We ran r2SCAN+U on stibivanite (VSb2O5) in C2/c (at 300 K) and found that its phonon thermal conductivity is 2.9 W m-1 K-1, its monoisotopic lattice thermal conductivity is 2.9 W m-1 K-1, its phonon thermal conductivity κ_ph in grains of size 100 nm is 2.2 W m-1 K-1, its thermal diffusivity α (lattice only) is 1.4 mm²/s, its volumetric heat capacity at constant volume is 2.10 MJ/(m³ K) and its heat-capacity-weighted anharmonic phonon linewidth as a percentage of frequency is 2.3. We ran DFT (r2SCAN) on Sr4AlRuO8 in Cmmm (at T = 600 K) and found that its phonon thermal conductivity is 3.5 W m-1 K-1, its monoisotopic lattice thermal conductivity is 3.5 W m-1 K-1, its phonon thermal conductivity κ_ph in grains of size 100 nm is 2.9 W m-1 K-1, its thermal diffusivity α (lattice only) is 1.2 mm²/s, its volumetric heat capacity at constant volume is 2.95 MJ/(m³ K) and its heat-capacity-weighted anharmonic phonon linewidth as a percentage of frequency is 4.6. When CdSnF6 in R-3 (at T = 300 K) is calculated with DFT (r2SCAN), the κ_L along a is 2.1 W m-1 K-1, the lattice thermal conductivity along the b axis is 2.1 W m-1 K-1 and the lattice thermal conductivity κ_l in the c direction is 2.9 W m-1 K-1. We ran r2SCAN+rVV10 on BaMgS2 in Pmmn (at 300 K) and found that its κ_L along a is 3.2 W m-1 K-1, its lattice thermal conductivity along the b axis is 5.1 W m-1 K-1 and its lattice thermal conductivity κ_l in the c direction is 2.7 W m-1 K-1.